formula  symmetry  functional  ρλ product along the least favorable axis [×10⁻¹⁶ Ω m²]
intermetallic LaRh$_{2}$Ga$_{2}$  I4/mmm  r²SCAN  23.4
lithium strontium germanide (Li$_{2}$Sr$_{2}$Ge$_{3}$)  Cmcm  r²SCAN  61.2